Dy2CuAu (Fm-3m, No. 225)
functional: SevenNet-l3i5 (machine-learned potential)
unit cell volume: 355.8 Å³
number of atoms in the cell: 16

LaFe6Pd2TlSb24 (P2, No. 3)
functional: DFT (PBEsol)
unit cell volume: 762.6 Å³
number of formula units Z: 1

CaZn(CO3)2 (P-4, No. 81)
functional: HSE06 hybrid DFT
unit cell volume: 144.0 Å³
number of atoms in the cell: 10

Zr3Sn (Pm-3m)
functional: r²SCAN-L
unit cell volume: 89.30 Å³
number of formula units Z: 1

ScTa5C5 (Cm)
functional: r2SCAN meta-GGA
unit cell volume: 267.7 Å³
number of atoms in the cell: 22
volume per atom: 12.17 Å³

ZrPd2O6 (P-31m)
functional: r2SCAN meta-GGA
unit cell volume: 101.7 Å³
number of atoms in the cell: 9

NbNi7 (Fm-3m, No. 225)
functional: TM
remark: doubtful
unit cell volume: 359.4 Å³
number of formula units Z: 4
volume per atom: 11.23 Å³

zinc metasilicate (ZnSiO3) (C2/m, No. 12)
functional: DFT (PBE)
unit cell volume (20 atoms): 196.8 Å³

Sr2CrF6 (Cmce)
functional: SevenNet-0 (machine-learned potential)
unit cell volume (36 atoms): 567.2 Å³
volume per atom: 15.76 Å³

CaPbCrNbO6 (F-43m, No. 216)
functional: DFT (PBEsol)
unit cell volume: 477.5 Å³
number of atoms in the cell: 40

ScGaN2 (Pmmn, No. 59)
functional: PET-MAD-S 1.6 (machine-learned potential)
unit cell volume: 83.04 Å³
number of atoms in the cell: 8

Nb2O4BrCl (P-1, No. 2)
functional: r²SCAN+rVV10
unit cell volume (16 atoms): 267.4 Å³